crystal & space group & method & result \\
\hline
AgCd2InSe4 & I-42m & r²SCAN+rVV10 & principal EFG component Vzz at the Ag site 2.24 ×10²¹ V/m²; asymmetry parameter of the electric field gradient at Ag 0.00; principal EFG component Vzz at the Cd site 0.28 ×10²¹ V/m²; asymmetry parameter of the electric field gradient at Cd 0.00; principal EFG component Vzz at the In site -0.57 ×10²¹ V/m²; asymmetry parameter of the electric field gradient at In 0.00 \\
NdP3O9·3H2O & P-6 & DFT-r2SCAN & principal EFG component Vzz at the H site 4.06 ×10²¹ V/m²; asymmetry parameter of the electric field gradient at H 0.13; absolute value of eQV_zz/h at the hydrogen nucleus 0.280 MHz; position of the highest-frequency peak in the hydrogen NQR spectrum 0.219 MHz; principal EFG component Vzz at the P site -8.02 ×10²¹ V/m²; asymmetry parameter of the electric field gradient at P 0.81 \\
hexagonal Zn3Ga3Sn & No. 194 & DFT-r2SCAN & principal EFG component Vzz at the Zn site -1.76 ×10²¹ V/m²; asymmetry parameter of the electric field gradient at Zn 0.71; absolute value of eQV_zz/h at the zinc nucleus 5.18 MHz; position of the highest-frequency peak in the zinc NQR spectrum 1.44 MHz; principal EFG component Vzz at the Ga site -5.39 ×10²¹ V/m²; asymmetry parameter of the electric field gradient at Ga 0.87 \\
monoclinic C14H10Cu2N6O & No. 7 & r²SCAN+rVV10 & principal EFG component Vzz at the O site -13.0 ×10²¹ V/m²; asymmetry parameter of the electric field gradient at O 0.40; absolute value of eQV_zz/h at the oxygen nucleus 8.06 MHz; position of the highest-frequency peak in the oxygen NQR spectrum 2.35 MHz \\
tetragonal Ca2Ni3ZnGe4 & No. 115 & DFT-r2SCAN & principal EFG component Vzz at the Ca site 1.18 ×10²¹ V/m²; asymmetry parameter of the electric field gradient at Ca 0.45; absolute value of eQV_zz/h at the calcium nucleus 1.16 MHz; position of the highest-frequency peak in the calcium NQR spectrum 0.244 MHz; principal EFG component Vzz at the Zn site -0.22 ×10²¹ V/m²; asymmetry parameter of the electric field gradient at Zn 0.00 \\
CuF2 & Cmmm & r²SCAN+U & principal EFG component Vzz at the Cu site -19.4 ×10²¹ V/m²; asymmetry parameter of the electric field gradient at Cu 0.28; absolute value of eQV_zz/h at the copper nucleus 103 MHz; position of the highest-frequency peak in the copper NQR spectrum 52.4 MHz \\
hexagonal TlMo3Se3 & No. 176 & r²SCAN+rVV10 & principal EFG component Vzz at the Tl site 3.48 ×10²¹ V/m²; asymmetry parameter of the electric field gradient at Tl 0.00; principal EFG component Vzz at the Mo site -6.63 ×10²¹ V/m²; asymmetry parameter of the electric field gradient at Mo 0.72; absolute value of eQV_zz/h at the molybdenum nucleus 3.53 MHz; position of the highest-frequency peak in the molybdenum NQR spectrum 0.977 MHz \\
MAX-phase chromium aluminium carbide & - & DFT-r2SCAN & principal EFG component Vzz at the Cr site 0.82 ×10²¹ V/m²; asymmetry parameter of the electric field gradient at Cr 0.89; absolute value of eQV_zz/h at the chromium nucleus 2.98 MHz; position of the highest-frequency peak in the chromium NQR spectrum 1.67 MHz; principal EFG component Vzz at the Al site -3.33 ×10²¹ V/m²; asymmetry parameter of the electric field gradient at Al 0.04 \\
monoclinic VSI & No. 11 & r²SCAN+rVV10 & principal EFG component Vzz at the V site -4.32 ×10²¹ V/m²; asymmetry parameter of the electric field gradient at V 0.31; absolute value of eQV_zz/h at the vanadium nucleus 5.44 MHz; position of the highest-frequency peak in the vanadium NQR spectrum 1.15 MHz; principal EFG component Vzz at the S site -2.67 ×10²¹ V/m²; asymmetry parameter of the electric field gradient at S 0.11 \\
RbPuF4 & Pnma & r²SCAN+U & principal EFG component Vzz at the Rb site 3.81 ×10²¹ V/m²; asymmetry parameter of the electric field gradient at Rb 0.80; absolute value of eQV_zz/h at the rubidium nucleus 12.3 MHz; position of the highest-frequency peak in the rubidium NQR spectrum 6.77 MHz \\
monoclinic Pd2Cu3Ag2 & No. 12 & DFT-r2SCAN & principal EFG component Vzz at the Pd site -1.09 ×10²¹ V/m²; asymmetry parameter of the electric field gradient at Pd 0.81; absolute value of eQV_zz/h at the palladium nucleus 17.4 MHz; position of the highest-frequency peak in the palladium NQR spectrum 4.73 MHz; principal EFG component Vzz at the Ag site 1.12 ×10²¹ V/m²; asymmetry parameter of the electric field gradient at Ag 0.91 \\
orthorhombic SrNiGa3 & No. 63 & DFT-r2SCAN & principal EFG component Vzz at the Sr site 1.60 ×10²¹ V/m²; asymmetry parameter of the electric field gradient at Sr 0.81; absolute value of eQV_zz/h at the strontium nucleus 11.8 MHz; position of the highest-frequency peak in the strontium NQR spectrum 1.86 MHz; principal EFG component Vzz at the Ni site -1.81 ×10²¹ V/m²; asymmetry parameter of the electric field gradient at Ni 0.17 \\
rhombohedral Ba2AgAu6Ga & No. 166 & DFT-r2SCAN & principal EFG component Vzz at the Ga site 6.90 ×10²¹ V/m²; asymmetry parameter of the electric field gradient at Ga 0.00; absolute value of eQV_zz/h at the gallium nucleus 28.5 MHz; position of the highest-frequency peak in the gallium NQR spectrum 14.3 MHz \\
monoclinic BaSn3S4 & No. 6 & r²SCAN+rVV10 & principal EFG component Vzz at the Ba site -8.45 ×10²¹ V/m²; asymmetry parameter of the electric field gradient at Ba 0.51; absolute value of eQV_zz/h at the barium nucleus 48.2 MHz; position of the highest-frequency peak in the barium NQR spectrum 25.2 MHz \\
monoclinic WMo & No. 11 & DFT-r2SCAN & principal EFG component Vzz at the W site 2.06 ×10²¹ V/m²; asymmetry parameter of the electric field gradient at W 0.68; principal EFG component Vzz at the Mo site -0.88 ×10²¹ V/m²; asymmetry parameter of the electric field gradient at Mo 0.75; absolute value of eQV_zz/h at the molybdenum nucleus 0.467 MHz; position of the highest-frequency peak in the molybdenum NQR spectrum 0.129 MHz \\
monoclinic BaGaSb3 & No. 9 & r²SCAN+rVV10 & principal EFG component Vzz at the Ba site 7.39 ×10²¹ V/m²; asymmetry parameter of the electric field gradient at Ba 0.97; absolute value of eQV_zz/h at the barium nucleus 42.2 MHz; position of the highest-frequency peak in the barium NQR spectrum 24.2 MHz; principal EFG component Vzz at the Ga site 3.31 ×10²¹ V/m²; asymmetry parameter of the electric field gradient at Ga 0.87 \\
cubic Cs2KUBr6 & No. 225 & r²SCAN+U & principal EFG component Vzz at the Cs site 0.00 ×10²¹ V/m²; principal EFG component Vzz at the K site 0.00 ×10²¹ V/m²; principal EFG component Vzz at the U site 0.00 ×10²¹ V/m²; principal EFG component Vzz at the Br site 4.28 ×10²¹ V/m²; asymmetry parameter of the electric field gradient at Br 0.00; absolute value of eQV_zz/h at the bromine nucleus 32.0 MHz \\
tetragonal Cs2UBr2Cl4 & No. 139 & r²SCAN+U & principal EFG component Vzz at the Cs site 1.34 ×10²¹ V/m²; asymmetry parameter of the electric field gradient at Cs 0.00; absolute value of eQV_zz/h at the cesium nucleus 0.112 MHz; position of the highest-frequency peak in the cesium NQR spectrum 0.024 MHz; principal EFG component Vzz at the Br site 6.00 ×10²¹ V/m²; asymmetry parameter of the electric field gradient at Br 0.00 \\
Ba2CoMoO6 & Fm-3m & r²SCAN+U & principal EFG component Vzz at the Ba site 0.28 ×10²¹ V/m²; asymmetry parameter of the electric field gradient at Ba 0.00; absolute value of eQV_zz/h at the barium nucleus 1.58 MHz; position of the highest-frequency peak in the barium NQR spectrum 0.791 MHz; principal EFG component Vzz at the Co site 9.69 ×10²¹ V/m²; asymmetry parameter of the electric field gradient at Co 0.00 \\
tetragonal TiFeZn & No. 107 & DFT-r2SCAN & principal EFG component Vzz at the Zn site -3.11 ×10²¹ V/m²; asymmetry parameter of the electric field gradient at Zn 0.00; absolute value of eQV_zz/h at the zinc nucleus 9.18 MHz; position of the highest-frequency peak in the zinc NQR spectrum 2.76 MHz \\
orthorhombic Zr6In5Al & No. 71 & DFT-r2SCAN & principal EFG component Vzz at the Al site -3.03 ×10²¹ V/m²; asymmetry parameter of the electric field gradient at Al 0.11; absolute value of eQV_zz/h at the aluminum nucleus 10.7 MHz; position of the highest-frequency peak in the aluminum NQR spectrum 3.21 MHz \\
rhombohedral MgAgAu4Zn2 & No. 166 & DFT-r2SCAN & principal EFG component Vzz at the Mg site -0.06 ×10²¹ V/m²; asymmetry parameter of the electric field gradient at Mg 0.00; absolute value of eQV_zz/h at the magnesium nucleus 0.305 MHz; position of the highest-frequency peak in the magnesium NQR spectrum 0.092 MHz; asymmetry parameter of the electric field gradient at Ag 0.00 \\
monoclinic Cs3AuHF & No. 11 & r²SCAN+rVV10 & principal EFG component Vzz at the H site -0.021 ×10²¹ V/m²; asymmetry parameter of the electric field gradient at H 0.56; absolute value of eQV_zz/h at the hydrogen nucleus 0.0015 MHz; position of the highest-frequency peak in the hydrogen NQR spectrum 0.0013 MHz; principal EFG component Vzz at the F site -0.28 ×10²¹ V/m²; asymmetry parameter of the electric field gradient at F 0.84 \\
rhombohedral RbAgB2Cl8 & No. 148 & r²SCAN+rVV10 & principal EFG component Vzz at the Rb site -0.111 ×10²¹ V/m²; asymmetry parameter of the electric field gradient at Rb 0.00; absolute value of eQV_zz/h at the rubidium nucleus 0.359 MHz; position of the highest-frequency peak in the rubidium NQR spectrum 0.179 MHz; principal EFG component Vzz at the Ag site -1.17 ×10²¹ V/m²; asymmetry parameter of the electric field gradient at Ag 0.00 \\
monoclinic strontium hexahydroxocuprate(II) & No. 14 & r²SCAN+U & principal EFG component Vzz at the Sr site -3.48 ×10²¹ V/m²; asymmetry parameter of the electric field gradient at Sr 0.73; absolute value of eQV_zz/h at the strontium nucleus 25.6 MHz; position of the highest-frequency peak in the strontium NQR spectrum 4.08 MHz; principal EFG component Vzz at the Cu site -12.7 ×10²¹ V/m²; asymmetry parameter of the electric field gradient at Cu 0.06 \\
laurionite-type strontium hydroxide iodide & - & DFT-r2SCAN & principal EFG component Vzz at the I site -3.11 ×10²¹ V/m²; asymmetry parameter of the electric field gradient at I 0.70; absolute value of eQV_zz/h at the iodine nucleus 51.8 MHz; position of the highest-frequency peak in the iodine NQR spectrum 14.4 MHz \\
orthorhombic Y2ZnSnGe & No. 59 & DFT-r2SCAN & principal EFG component Vzz at the Sn site 3.40 ×10²¹ V/m²; asymmetry parameter of the electric field gradient at Sn 0.85; principal EFG component Vzz at the Ge site 4.60 ×10²¹ V/m²; asymmetry parameter of the electric field gradient at Ge 0.32; absolute value of eQV_zz/h at the germanium nucleus 21.8 MHz; position of the highest-frequency peak in the germanium NQR spectrum 3.60 MHz \\
C15 HfFe2 & No. 227 & DFT-r2SCAN & principal EFG component Vzz at the Hf site 0.00 ×10²¹ V/m²; principal EFG component Vzz at the Fe site -5.21 ×10²¹ V/m²; asymmetry parameter of the electric field gradient at Fe 0.00 \\
monoclinic La6Zn2N & No. 14 & DFT-r2SCAN & principal EFG component Vzz at the Zn site 3.94 ×10²¹ V/m²; asymmetry parameter of the electric field gradient at Zn 0.42; absolute value of eQV_zz/h at the zinc nucleus 11.6 MHz; position of the highest-frequency peak in the zinc NQR spectrum 3.37 MHz; principal EFG component Vzz at the N site 0.55 ×10²¹ V/m²; asymmetry parameter of the electric field gradient at N 0.43 \\
orthorhombic SrMg2Ir & No. 63 & DFT-r2SCAN & principal EFG component Vzz at the Sr site 7.07 ×10²¹ V/m²; asymmetry parameter of the electric field gradient at Sr 0.85; absolute value of eQV_zz/h at the strontium nucleus 52.2 MHz; position of the highest-frequency peak in the strontium NQR spectrum 8.16 MHz; principal EFG component Vzz at the Mg site 1.83 ×10²¹ V/m²; asymmetry parameter of the electric field gradient at Mg 0.39 \\
tetragonal Zr2AuGa & No. 123 & DFT-r2SCAN & principal EFG component Vzz at the Zr site 1.66 ×10²¹ V/m²; asymmetry parameter of the electric field gradient at Zr 0.00; absolute value of eQV_zz/h at the zirconium nucleus 7.08 MHz; position of the highest-frequency peak in the zirconium NQR spectrum 2.12 MHz; principal EFG component Vzz at the Ga site -9.32 ×10²¹ V/m²; asymmetry parameter of the electric field gradient at Ga 0.00 \\
YCl3 & C2/m & r²SCAN+rVV10 & principal EFG component Vzz at the Y site 1.69 ×10²¹ V/m²; asymmetry parameter of the electric field gradient at Y 0.20 \\